r²SCAN run on Gd2 O6 Te1 in P2_12_12_1 finished: bulk modulus K = 137 GPa
r²SCAN run on Ga2 Nd1 in P6/mmm finished: bulk modulus K = 78 GPa
r²SCAN+rVV10 run on ErMo(CN)8·4H2O in P4/nmm finished: bulk modulus K = 38 GPa
r²SCAN+rVV10 run on C13H20O2 in Cc finished: bulk modulus K = 11 GPa
r²SCAN run on Mg1 Rh4 Ti1 Zn2 in P4/mmm finished: bulk modulus K = 182 GPa
r²SCAN run on Ge4 Pd2 Sr3 in C2/m finished: bulk modulus K = 62 GPa
r²SCAN+U run on K1 Mg1 O12 Pb2 V3 Zn1 in I4_1/a finished: bulk modulus K = 101 GPa
r²SCAN run on Mg6 Rh5 Zn1 in Immm finished: bulk modulus K = 116 GPa
r²SCAN run on Al3 Ba1 Pt2 in Cmcm finished: bulk modulus K = 106 GPa
r²SCAN run on NaLiB2C2 in P-6m2 finished: bulk modulus K = 150 GPa
MACE-MPA-0 (machine-learned potential) run on C4 Cr2 Si1 Zr1 in P3m1 finished: bulk modulus K = 148 GPa
r²SCAN run on Cu1 La2 O6 Sn1 in P2_1/m finished: bulk modulus K = 149 GPa
GGA-PBEsol run on Ba1 Ru1 Sb1 in P4/nmm finished: bulk modulus K = 39 GPa
r²SCAN run on TiMn6Si6 in P6/mmm finished: bulk modulus K = 172 GPa
r²SCAN run on Ti10Sn7 in P-31m finished: bulk modulus K = 108 GPa
r²SCAN run on ordered MgZr0.5Ti0.5 in P4mm finished: bulk modulus K = 62 GPa